DFT results

| Crystal | Space group | Functional | Axial thermal expansivity (1/a)(da/dT) at 300 K [ppm/K] | Coefficient of linear thermal expansion (CLTE) parallel to b at 300 K [ppm/K] | Lattice thermal expansion coefficient (1/c)(dc/dT) at 300 K [ppm/K] |
|---|---|---|---|---|---|
| CuGeSiP3 | Cm, monoclinic | r²SCAN | 6.3 | 5.0 | 7.4 |